DFT results

Within r2SCAN meta-GGA, RbAuI6 (space group P-1) is found to have a r2SCAN band gap without spin-orbit coupling of 0.82 eV.

Within r2SCAN meta-GGA, VRuP (vanadium ruthenium phosphide) (space group No. 62) is found to have a zz component of the V electric-field-gradient tensor in its principal axis system of 3.02 ×10²¹ V/m², a V-site field-gradient asymmetry parameter of 0.74, a V quadrupolar coupling constant CQ (absolute value) of 3.80 MHz, a highest V NQR frequency of 0.768 MHz, a zz component of the Ru electric-field-gradient tensor in its principal axis system of -2.12 ×10²¹ V/m² and a Ru-site field-gradient asymmetry parameter of 0.33.

CoInNbS3 (cobalt indium niobium sulfide) (space group No. 11) was studied in r2SCAN meta-GGA, where its Bader volume averaged over Co sites equals 11.3 Å^3, its Bader volume averaged over In sites equals 27.1 Å^3, its Bader volume averaged over Nb sites equals 12.4 Å^3 and its Bader volume averaged over S sites equals 23.9 Å^3.

amorphous Si95Al5 oxynitride with 85% N was studied in r2SCAN+rVV10 (remark: a learned potential made the glass), where its harmonic heat capacity at 500 K equals 0.957 J/g·K and its harmonic heat capacity at 600 K equals 1.03 J/g·K.